PET-OMat-S (machine-learned potential) predicts that FeRhPdNi [#47] has a volume of the unit cell (Z = 1) of 52.93 Å³ and a volume per atom of 13.23 Å³. r2SCAN+rVV10 gives C28H20Cl2F10P2Pt [#2] a unit cell volume of 682.9 Å³ and a number of formula units Z of 1. PBEsol gives omeiite (OsAs2) [#58] a unit cell volume (6 atoms) of 101.2 Å³. PBEsol gives CoNiCu2 [#187] a unit cell volume of 86.75 Å³, a number of atoms in the cell of 8 and a volume per atom of 10.84 Å³. HSE06+D3 gives ZnCo2O4 [Fd-3m] a cell volume of 513.0 Å³, a number of atoms in the cell of 56 and a volume per atom of 9.160 Å³. r2SCAN gives Si4As2S11 [#8] a volume of the conventional unit cell (Z = 2) of 1085 Å³ and a volume per atom of 31.92 Å³. PBEsol gives brannerite-type zinc metavanadate a unit cell volume of 195.4 Å³ and a number of atoms in the cell of 18. BLYP gives NbSiP [#129] a unit-cell volume (Z = 2) of 97.29 Å³. HSE06 gives GaAl3P2As2 [#5] a unit cell volume of 691.6 Å³ and a number of formula units Z of 4. LAK predicts that Mg2AuAg [#119] has a conventional cell volume (Z = 2) of 147.9 Å³. TPSS predicts that D023 hafnium trialuminide [#139] has a unit cell volume of 270.2 Å³ and a number of atoms in the cell of 16. LDA gives BeZn3STe3 [R3m] a volume of the unit cell (hexagonal axes, Z = 3) of 561.6 Å³ and a volume per atom of 23.40 Å³. MACE-MPA-0 (machine-learned potential) predicts that NbNiSn [#216] has a cell volume of 214.8 Å³ and a number of atoms in the cell of 12. r2SCAN gives MnPdCuAu [#119] a unit cell volume of 116.9 Å³, a number of atoms in the cell of 8 and a volume per atom of 14.61 Å³. rVV10 gives diantimony triselenide [#14] a cell volume (Z = 4) of 588.3 Å³. PBE+D3 predicts that sodium bismuth disulfide [#166] has a unit cell volume (hexagonal axes, 12 atoms) of 288.8 Å³ and a volume per atom of 24.07 Å³. r2SCAN+rVV10 gives K2SrInCl5 [Cmc21] a volume of the unit cell of 1211 Å³ and a number of atoms in the cell of 36. PET-OMAD-S+D3(BJ) (machine-learned potential) predicts that KNa2Au3As2 [#166] has a cell volume V (hexagonal axes, Z = 3) of 524.1 Å³. r2SCAN predicts that ZrWO4 [P21/c] has a unit-cell volume of 276.7 Å³ and a number of atoms in the cell of 24. r2SCAN gives NbWNi6 [#123] a volume of the unit cell of 94.56 Å³, a number of formula units Z of 1 and a volume per atom of 11.82 Å³. SevenNet-0+D3(BJ) (machine-learned potential) gives α-PtO2 [P-3m1] a unit-cell volume (3 atoms) of 35.98 Å³. PBEsol predicts that ZnBiTe [#31] has a unit cell volume (6 atoms) of 161.2 Å³ and a volume per atom of 26.87 Å³. r2SCAN gives KRhF7 [#12] a volume of the unit cell of 269.6 Å³, a number of atoms in the cell of 18 and a volume per atom of 14.98 Å³. r2SCAN predicts that BaCaMnO4 [Fmm2] has a cell volume of 370.6 Å³, a number of formula units Z of 4 and a volume per atom of 13.23 Å³. PET-OMat-S (machine-learned potential) gives rock-salt mercury(II) telluride [#225] a unit-cell volume of 232.5 Å³ and a number of formula units Z of 4. optPBE-vdW predicts that RuCo2AlC [#123] has a conventional cell volume of 56.59 Å³, a number of formula units Z of 1 and a volume per atom of 11.32 Å³. MS1 predicts that AuAlTe2 [#122] has a unit cell volume (16 atoms) of 471.8 Å³. PBEsol gives Pt2Bi3P [#4] a unit cell volume (Z = 2) of 273.0 Å³ and a volume per atom of 22.75 Å³. r2SCAN gives BaCuAs [#194] a cell volume of 150.7 Å³ and a number of formula units Z of 2. r2SCAN predicts that KBa8Pt4 [#12] has a unit cell volume (Z = 2) of 1216 Å³. r2SCAN predicts that Fe3Rh4Sb5 [#215] has a volume of the unit cell of 233.0 Å³, a number of atoms in the cell of 12 and a volume per atom of 19.42 Å³. r2SCAN gives Sc3RuC4 [#71] a conventional cell volume (Z = 2) of 184.0 Å³.